Computed values

Within r2SCAN+rVV10, a-Si87.5H12.5 (at.%, 2.4 g/cc) (remark: a learned potential made the glass) is found to have a calculated pressure of 5.3 GPa.